SiSeS in Cmmm / r²SCAN+rVV10 / bulk modulus K: 19 GPa
Pb3TeO4I2 in Amm2 / r2SCAN meta-GGA / bulk modulus K: 44 GPa
Nb2Co2GaSb in I-42d, tetragonal / r2SCAN meta-GGA / bulk modulus K: 177 GPa
BaSrCdP2 in Cmc2_1, orthorhombic / SevenNet-l3i5 (machine-learned potential) / bulk modulus K: 41 GPa
Hf2RhAg3 in P4mm, tetragonal / r2SCAN meta-GGA / bulk modulus K: 145 GPa
FeMn4 in I4/m / SevenNet-0 (machine-learned potential) (remark: not the ground state) / bulk modulus K: 252 GPa
CoNi3Si8 in Pm-3m / r2SCAN meta-GGA / bulk modulus K: 177 GPa
Sr3PtSn2O9 in P2_1/c, monoclinic / r2SCAN meta-GGA / bulk modulus K: 167 GPa
GaIn3As2PSb in Pm / DFT (PBEsol) / bulk modulus K: 55 GPa
Ba3Pd7In2 in R-3m, rhombohedral / r2SCAN meta-GGA / bulk modulus K: 77 GPa
wurtzite BeSe in P63mc / r2SCAN meta-GGA / bulk modulus K: 79 GPa [measured: BeSe (F-43m): bulk modulus = 92.2 GPa]
La2Pt6SnB in R-3m, rhombohedral / r2SCAN meta-GGA / bulk modulus K: 137 GPa
Ag3InSn2 in P6/mmm, hexagonal / DFT (PBEsol) / bulk modulus K: 70 GPa
MnFe2Pt in I4/mmm, tetragonal / MACE-MPA-0 (machine-learned potential) (remark: not the ground state; doubtful: it relaxed to a cell whose proportions differ from the given one's by over 8%) / bulk modulus K: 148 GPa
Ti3CuAl2 in P4/mmm / HSE06 hybrid DFT / bulk modulus K: 124 GPa
KY2Ti2O5S2 in P4/mmm / r2SCAN meta-GGA / bulk modulus K: 80 GPa
IrNiP in P4/nmm, tetragonal / DFT (PBEsol) / bulk modulus K: 271 GPa
Ba3Au4Sb4 in C2/m, monoclinic / r²SCAN+rVV10 / bulk modulus K: 57 GPa
La2W in I4/mmm, tetragonal / DFT (PBEsol) / bulk modulus K: 33 GPa
C11H12Cl2 in P-1, triclinic / r²SCAN+rVV10 / bulk modulus K: 10 GPa
L12 CoPt3 / HSE06 hybrid DFT / bulk modulus K: 228 GPa
Cu2Ga2Te3S in C2, monoclinic / r²SCAN+rVV10 / bulk modulus K: 64 GPa
Y10Si3Se7 in C2/m, monoclinic / r2SCAN meta-GGA / bulk modulus K: 77 GPa
CdSiAsP in I2_12_12_1, orthorhombic / r2SCAN meta-GGA / bulk modulus K: 75 GPa
Cu2Fe2Co2Sn3Ge in Pmm2, orthorhombic / PET-OMat-S (machine-learned potential) / bulk modulus K: 104 GPa
Ca5Cu2Ir2O12 in P1, triclinic / r2SCAN meta-GGA / bulk modulus K: 100 GPa
CoRhPd in Cmcm, orthorhombic / r2SCAN meta-GGA / bulk modulus K: 207 GPa
ScZr3 in P6_3/mmc, hexagonal / r2SCAN meta-GGA / bulk modulus K: 85 GPa
CeCoC2 in Cc, monoclinic / r2SCAN meta-GGA / bulk modulus K: 151 GPa
BaS8 in C2, monoclinic / r2SCAN meta-GGA / bulk modulus K: 14 GPa
ScTi3C3N in P4/nmm, tetragonal / r2SCAN meta-GGA / bulk modulus K: 247 GPa
BiCuTe2 in Pnma, orthorhombic / r²SCAN+rVV10 / bulk modulus K: 42 GPa